First-principles data

Ti6Fe24AlSi17 in Immm, double counting: fixed, bands: pbesol, kelvin: 600
functional: PBEsol+DMFT at 600 K with a fixed double counting
magnetic-ion contribution to the states at the poorer edge of the DMFT gap (0 if there is no gap or a wide band sets it): 0.00 %
electronic heat capacity coefficient by DMFT: 10 mJ/(mol K²)

YVFe11 in Imm2, #44
functional: r2SCAN
formation energy relative to the convex hull: 27 meV atom⁻¹
atomization energy per atom: 4.65 eV atom⁻¹
N(E_F): 0.43 per eV per atom
band-structure Sommerfeld coefficient γ_band: 13.1 mJ/(mol K²)
D_calc: 7.24 g/cm³

TiCoSi in P-62m, #189, -1.2% uniaxial strain along [11-20]
functional: PBEsol+DMFT
Sommerfeld coefficient: 7.305 mJ/(mol K²)

YB4 in P4/mbm, #127, element: Y
functional: r2SCAN, harmonic, at constant volume
harmonic heat capacity C_V at 298 K (r2SCAN): 71.0 J/(mol K)

Ca2Pt3ZnSi4 in P-4m2, #115
functional: r2SCAN
formation energy relative to the convex hull: 0.0 meV atom⁻¹
atomization energy per atom: 5.01 eV atom⁻¹
N(E_F): 0.35 per eV per atom
band-structure Sommerfeld coefficient γ_band: 8.3 mJ/(mol K²)
D_calc: 8.04 g/cm³
formation energy per atom including spin-orbit coupling: -0.865 eV atom⁻¹

AlCmO3 in R-3c, #167
functional: r2SCAN
phonon entropy at 50 K: 0.23 k_B per atom
phonon entropy at 100 K: 0.65 k_B per atom
phonon entropy at 200 K: 1.54 k_B per atom
phonon entropy at 298 K: 2.33 k_B per atom
phonon entropy at 600 K: 4.10 k_B per atom
phonon entropy at 1000 K: 5.56 k_B per atom

La6CoRu in R-3
functional: r2SCAN
formation energy relative to the convex hull: 79 meV atom⁻¹
atomization energy per atom: 4.42 eV atom⁻¹
N(E_F): 0.89 per eV per atom
band-structure Sommerfeld coefficient γ_band: 16.72 mJ/(mol K²)
D_calc: 6.12 g/cm³

HfZr5N5 in C2/m
functional: r2SCAN
formation energy relative to the convex hull: 15 meV atom⁻¹
atomization energy per atom: 7.13 eV atom⁻¹
N(E_F): 0.40 per eV per atom
band-structure Sommerfeld coefficient γ_band: 10.4 mJ/(mol K²)
D_calc: 8.13 g/cm³
formation energy per atom including spin-orbit coupling: -1.788 eV atom⁻¹

YAl8 in Pnma, #62
functional: r2SCAN
formation energy relative to the convex hull: 76 meV atom⁻¹
atomization energy per atom: 3.78 eV atom⁻¹
N(E_F): 0.37 per eV per atom
band-structure Sommerfeld coefficient γ_band: 7.83 mJ/(mol K²)
D_calc: 3.11 g/cm³

MgInSnBi in P4mm
functional: r2SCAN+rVV10
formation energy relative to the convex hull: 117 meV atom⁻¹
atomization energy per atom: 2.64 eV atom⁻¹
N(E_F): 0.39 per eV per atom
band-structure Sommerfeld coefficient γ_band: 3.72 mJ/(mol K²)
D_calc: 7.33 g/cm³
formation energy per atom including spin-orbit coupling: -0.014 eV atom⁻¹

amorphous In15Se66S19
functional: r2SCAN+rVV10
remark: a learned potential made the glass
S_vib(300 K): 5.00 k_B per atom
energy of zero-point motion: 27.0 meV atom⁻¹

BaCaNi in C2/m
functional: r2SCAN+rVV10
formation energy relative to the convex hull: 88 meV atom⁻¹
atomization energy per atom: 3.09 eV atom⁻¹
N(E_F): 0.79 per eV per atom
band-structure Sommerfeld coefficient γ_band: 5.61 mJ/(mol K²)
D_calc: 3.77 g/cm³